Calculated properties

ZrTi2NiSi4 in Pm
functional: LDA
volume: 15 Å³/atom

Pd4Au7 in P-1
functional: r2SCAN
density of states at the Fermi level with spin-orbit coupling: 0.30 per eV per atom

(101)-oriented layered perovskite K2MnF4 surface, a half-occupied layer of F termination above K
functional: r2SCAN+U
surface formation energy: 0.4 J m⁻²

NiSb3O6 in P1
functional: r2SCAN+U+rVV10
calculated electronic band gap: 1.4 eV